Simulation summary

| formula | symmetry | system | functional | remark | result |
|---|---|---|---|---|---|
| TaRhCu | Imm2 | - | DFT (r2SCAN) | metallic, and in good metals electrons carry most of the heat | Pugh's ratio B/G 3.00; speed of longitudinal sound waves 4.97 km s⁻¹; transverse speed of sound 2.39 km s⁻¹; mean sound speed 2.68 km s⁻¹; Debye characteristic temperature 329 K; theoretical minimum κ_L 0.92 W/(m·K) |
| cubic NaCl (110)/sulvanite-type Cu3VSe4 (110) heterointerface, lattice match 2 | - | - | r2SCAN+rVV10 with HSE06 band edges | - | valence band offset of NaCl with respect to Cu3VSe4 -3.08 eV; conduction band offset of NaCl with respect to Cu3VSe4 1.91 eV |
| CoPdPt2 | R-3m | - | DFT (r2SCAN) | - | interband ε_2 at 0.5 eV 80; interband ε_2 at 0.75 eV 72; interband ε_2 at 1 eV 52; interband ε_2 at 1.25 eV 40; interband ε_2 at 1.5 eV 31; interband ε_2 at 2 eV 19 |
| TiAlSi | Cmcm | non-spin-polarized | DFT (r2SCAN) | - | ΔH_f -0.5 eV per atom |
| wolframite-type InVO4 | P2/c | biaxially strained by -0.75% in the (100) plane | DFT-PBEsol | - | strain energy per atom 0.932 meV per atom; average of the two in-plane principal stresses (tension taken as positive) -1.824 GPa |
| Nd3CuGeS7 | P6_3 | - | DFT (r2SCAN) | - | wavenumber of the most intense Raman band 367 cm⁻¹; area fraction of the most intense Raman line in per cent 42; Raman efficiency dS/dΩ of the most intense line 1400 ×10⁻⁹ per cm per sr; Raman scattering efficiency dS/dΩ summed over all modes 3400 ×10⁻⁹ per cm per sr; average high-frequency dielectric constant ε_∞ 7.01 |
| In2SbP | I-42d | - | r2SCAN + spin-orbit coupling | The undoped crystal's own electrons and holes change the coefficient by 10 μV/K or more up to 10¹⁸ per cm³ at 600 K and up to 10¹⁹ at 900 K, and the second set's often at heavier doping and lower temperature too. Those values, of which some even have their sign reversed, hang on the gap, and on giving electrons and holes the same relaxation time. r2SCAN usually makes a gap too narrow. HSE06 gives these bands a gap of 0.69 eV | intrinsic S_aa(300 K) -557 μV K⁻¹; intrinsic S_aa(600 K) -273 μV K⁻¹; intrinsic S_aa(900 K) -181 μV K⁻¹; undoped thermopower at 300 K with ∇T along c -491 μV K⁻¹; undoped thermopower at 600 K with ∇T along c -265 μV K⁻¹; undoped thermopower at 900 K with ∇T along c -175 μV K⁻¹ |
| Hf6Co7Al16 | Fm-3m | - | DFT (r2SCAN) | - | Hf 5d partial density of states at the Fermi level per eV per Hf atom 0.88; Co 3d partial density of states at the Fermi level per eV per Co atom 0.86; Al 3p partial density of states at the Fermi level per eV per Al atom 0.23 |
| C7H5KOS | C2/c | - | r2SCAN+rVV10 | - | ω_max 3190 cm⁻¹; ⟨ω_ph⟩ 998 cm⁻¹; Debye temperature from the mean phonon frequency 1915 K; largest phonon DOS gap 1514 cm⁻¹; zero-point energy 185.7 meV per atom; constant-volume specific heat capacity at 298 K 0.912 J/g·K |
| TiTa2W3 | P4/mmm | - | DFT (r2SCAN) | - | unscreened Drude plasma frequency ħω_p 7.29 eV; lowest bare plasma energy over all polarisations 6.71 eV; lowest plasmon energy 14.93 eV; negative of the ratio of the real to the imaginary part of the permittivity at 633 nm 0.12; solar absorptance α_s (opaque) 35 %; T_vis of a 10 nm film 29 % |
| Ba3AlBi3 | Cmce | - | r2SCAN+rVV10 | - | B_0 31 GPa |
| film of W3Au on a-HfO2 | - | - | DFT (r2SCAN) | a learned potential made the glass; this method failed a lab check: effective work function on HfO₂ | metal gate effective work function 4.136 eV |
| Sc2Al2Ge2C | I4/mmm | - | DFT (r2SCAN) | - | interband ε_2 at 0.5 eV 18; interband ε_2 at 0.75 eV 22; interband ε_2 at 1 eV 23; interband ε_2 at 1.25 eV 22; interband ε_2 at 1.5 eV 23; interband ε_2 at 2 eV 25 |
| Y3FeC4 | Immm | - | r2SCAN + spin-orbit coupling | - | orbital moment μ_L of Fe for spins parallel to [0 0.05 1] 0.055 μB |
| Li2Si3O7 | Pbcm | - | DFT (r2SCAN) | - | ω_max 1265 cm⁻¹; highest zone-center longitudinal optical phonon frequency 1265 cm⁻¹; ⟨ω_ph⟩ 530 cm⁻¹; Debye temperature from the mean phonon frequency 1016 K; largest phonon DOS gap 99 cm⁻¹; zero-point energy 98.5 meV per atom |
| Ag2Al2Te3Se(20-1) surface | C2 | top layer Te, then Al, from the bulk band edges | r2SCAN+rVV10 | - | valence band maximum below the vacuum level 5.5 eV |
| CuCdAlTe3 | Cm | at 300 K | r2SCAN+rVV10 | - | percentage ratio of third-order to harmonic forces under classical thermal sampling 21; Γ_4ph as a percentage of Γ_total for heat-carrying phonons 18; percentage of lattice thermal conductivity from wave-like tunnelling 1 |
| ThOSe | P4/nmm | - | DFT (r2SCAN) | - | B_0 125 GPa |
| La5Ag2Sn | I4/mcm | - | DFT (r2SCAN) | - | ρλ figure of merit along the worst transport axis 32.6 ×10⁻¹⁶ Ω m²; charge-current spin polarization P_j 10 % |
| junction between Zn0.625Cd0.375S0.5Se0.5 and Cd0.0625Zn0.9375Se grown on GaAs(001) | - | - | HSE06 + spin-orbit coupling | - | conduction band offset of Cd0.0625Zn0.9375Se with respect to Zn0.625Cd0.375S0.5Se0.5 0.270 eV; valence band offset of Zn0.625Cd0.375S0.5Se0.5 with respect to Cd0.0625Zn0.9375Se -0.253 eV; theoretical bandgap of Zn0.625Cd0.375S0.5Se0.5 2.213 eV; theoretical bandgap of Cd0.0625Zn0.9375Se 2.230 eV |
| BaCu3O4 | Cmmm | absolute temperature 600 K | DFT (r2SCAN) | - | frequency ω at which the normalized cumulative κ_L reaches 50% 74 cm⁻¹; frequency ω at which the normalized cumulative κ_L reaches 90% 259 cm⁻¹ |
| BaMn4O8 | I4/m | - | r2SCAN+U | - | ρλ figure of merit along the worst transport axis 252 ×10⁻¹⁶ Ω m²; charge-current spin polarization P_j 100 % |
| CaNi4SbP2 | P4/mmm | - | DFT (r2SCAN) | - | unscreened Drude plasma frequency ħω_p 4.54 eV; lowest bare plasma energy over all polarisations 4.49 eV; lowest plasmon energy 17.50 eV; solar absorptance α_s (opaque) 45 %; T_vis of a 10 nm film 38 %; width of the photon-energy range with hyperbolic dispersion 0.00 eV |
| Hg2TeSe | R3m | - | r2SCAN+rVV10 | - | shear modulus of elasticity 12.1 GPa; Young's modulus of elasticity 33.5 GPa; Poisson's ratio σ 0.38; ρ_calc 7.92 g/cm³; hydrostatic bulk modulus 47.1 GPa; A^U 1.9 |
| Zr3PdNiCuAl3 | P-6 | biaxially strained by -0.75% in the (11-20) plane | r2SCAN+rVV10 | - | electronic DOS in a window of about ±0.2 eV centered on the Fermi energy 0.525 states/eV per atom; strain energy per atom 1.294 meV per atom; average of the two in-plane principal stresses (tension taken as positive) -1.745 GPa |
| AlGaV2O8 | Cm | - | DFT-PBEsol | - | average volume per atom 11 A^3/atom |
| Au4SiO8 | P-4m2 | - | r2SCANh | - | net magnetic moment μ 0.0 Bohr magnetons per atom |
| InAsSe | Pnma | neutral selenium monovacancy, in the selenium-rich limit | DFT (r2SCAN) | - | E_f 1.8 eV |
| InAl3As4 | P-43m | neutral indium monovacancy, in the indium-rich limit | DFT (r2SCAN) | - | formation energy of the unrelaxed defect 4.24 eV; ΔM_net 1 μB |
| Si2ON2 | Cmc2_1 | sodium dopant on a silicon site | r2SCAN with HSE06 band edges | - | N_unpaired (q = -2) 1; N_unpaired (q = -3) 0.00 |
| ScAgSn2 | P4/mmm | - | DFT (r2SCAN) | - | shear modulus of elasticity 20 GPa; Young's modulus of elasticity 55 GPa |
| tetragonal AgAlS2 (101)/tetragonal CuInS2 (101) heterointerface, lattice match 2 | - | - | r2SCAN+rVV10 with dielectric-dependent hybrid r2SCAN band edges | this method missed its lab check | valence band offset of AgAlS2 with respect to CuInS2 -1.26 eV; conduction band offset of AgAlS2 with respect to CuInS2 1.39 eV |